Calculations on BaMnSnSb [Cmcm] with GGA-PBEsol (remark: another spin order may be lower) yield a total magnetic moment per formula unit of 2.88 μB.

Calculations on Heusler Ni₂MnSn with DFT-LDA yield a total magnetic moment per formula unit of 3.77 μB.

Calculations on Fe₂P₂O₇ [P1̄] with r²SCAN+U yield a total magnetic moment per formula unit of 0.00 μB.

With r²SCAN+U, we obtain for BaCu₂O₄ [P4/mbm] a total magnetic moment per formula unit of 0.00 μB.

With r2SCAN meta-GGA, we obtain for MgTaRu₂ [Fm3̄m] a total magnetic moment per formula unit of 0.00 μB.

Calculations on BeCr2O4 [Pnma] with r²SCAN+U yield a total magnetic moment per formula unit of 0.00 μB.

With DFT-LDA, we obtain for Co₃NCl₂I [Pm] (remark: another spin order may be lower) a total magnetic moment per formula unit of 3.40 μB.

Calculations on Cu2MgP2S6 [R3] with HSE06+D3 yield a total magnetic moment per formula unit of 0.00 μB.